{"formula": "HOF", "sg": "P212121, orthorhombic", "case": "at a pressure of 3 GPa", "xc": "HSE06+D3", "lowest optical phonon at the zone centre (negative if imaginary) [cm⁻¹]": 89.20}
{"formula": "K2S2O5", "sg": "P21/m, monoclinic", "case": "(001) biaxial strain, ε = -0.75%", "xc": "PET-MAD-S 1.6+D3(BJ) (machine-learned potential)", "lowest optical phonon at the zone centre (negative if imaginary) [cm⁻¹]": 55.90}
{"formula": "monoclinic zirconium dioxide", "sg": "P21/c, monoclinic", "case": "point defect Sm(Zr), growth conditions giving the lowest defect formation energy", "xc": "r²SCAN with HSE06 band edges", "remark": "further charges may be stable", "formation energy with Fermi level at valence band top (charge -1) [eV]": 2.98}
{"formula": "Cu2Bi4LaSr3O12", "sg": "P1, triclinic", "xc": "r²SCAN+rVV10", "log moment slope with log volume": -0.12, "hydrostatic bulk modulus [GPa]": 58.5}